Calculated properties

DFT-r2SCAN predicts that CaLaNS (space group No. 160) (at 600 K) has a median phonon MFP for thermal transport of 9.9 nm, a median group velocity v_g of the heat carriers of 2.7 km s⁻¹ and a median phonon lifetime (heat-carrying modes) of 3.4 ps. r2SCAN+U gives MnSn₂O₆ (space group No. 136) (at 300 K) a median phonon MFP for thermal transport of 110 nm, a median group velocity v_g of the heat carriers of 3.8 km s⁻¹ and a median phonon lifetime (heat-carrying modes) of 24 ps. DFT-r2SCAN gives Sr₂Cu(BO₃)₂ (space group No. 12) (at 600 K) a median phonon MFP for thermal transport of 2.9 nm, a median group velocity v_g of the heat carriers of 2.7 km s⁻¹ and a median phonon lifetime (heat-carrying modes) of 1.1 ps. r2SCAN+rVV10 predicts that 2H-MoSe₂ (space group No. 194) (at 600 K) has a median phonon MFP for thermal transport of 56 nm, a median group velocity v_g of the heat carriers of 2.9 km s⁻¹ and a median phonon lifetime (heat-carrying modes) of 14 ps. r2SCAN+U predicts that MnInO3 (space group P63cm) (at 300 K) has a median phonon MFP for thermal transport of 33 nm, a median group velocity v_g of the heat carriers of 3.1 km s⁻¹ and a median phonon lifetime (heat-carrying modes) of 9.6 ps. r2SCAN+rVV10 gives KGdTe₄ (space group No. 125) (at 300 K) a median phonon MFP for thermal transport of 19 nm, a median group velocity v_g of the heat carriers of 1.7 km s⁻¹ and a median phonon lifetime (heat-carrying modes) of 10 ps. r2SCAN+rVV10 gives Hf₂TiS₆ (space group No. 12) (at 300 K) a median phonon MFP for thermal transport of 60 nm, a median group velocity v_g of the heat carriers of 2.6 km s⁻¹ and a median phonon lifetime (heat-carrying modes) of 26 ps. DFT-r2SCAN predicts that cubic perovskite SrSiO₃ (at 600 K) has a median phonon MFP for thermal transport of 10 nm, a median group velocity v_g of the heat carriers of 4.6 km s⁻¹ and a median phonon lifetime (heat-carrying modes) of 2.6 ps. r2SCAN+rVV10 gives CuGaSnSe4 (space group I-4) (at 600 K) a median phonon MFP for thermal transport of 37 nm, a median group velocity v_g of the heat carriers of 1.9 km s⁻¹ and a median phonon lifetime (heat-carrying modes) of 19 ps. r2SCAN+U gives MnTaO4 (space group P-1) (at 300 K) a median phonon MFP for thermal transport of 49 nm, a median group velocity v_g of the heat carriers of 2.9 km s⁻¹ and a median phonon lifetime (heat-carrying modes) of 13 ps. r2SCAN+rVV10 gives SiS (space group No. 36) (at 300 K) a median phonon MFP for thermal transport of 22 nm, a median group velocity v_g of the heat carriers of 3.9 km s⁻¹ and a median phonon lifetime (heat-carrying modes) of 5.1 ps. r2SCAN+U predicts that FeAsO₄ (space group No. 2) (at 600 K) has a median phonon MFP for thermal transport of 18 nm, a median group velocity v_g of the heat carriers of 2.6 km s⁻¹ and a median phonon lifetime (heat-carrying modes) of 6.0 ps. r2SCAN+U gives MnPdAsO₆ (space group No. 15) (at 600 K) a median phonon MFP for thermal transport of 17 nm, a median group velocity v_g of the heat carriers of 3.7 km s⁻¹ and a median phonon lifetime (heat-carrying modes) of 4.1 ps. r2SCAN+U gives BiFeSbO6 (space group P312) (at 300 K) a median phonon MFP for thermal transport of 34 nm, a median group velocity v_g of the heat carriers of 2.7 km s⁻¹ and a median phonon lifetime (heat-carrying modes) of 11 ps.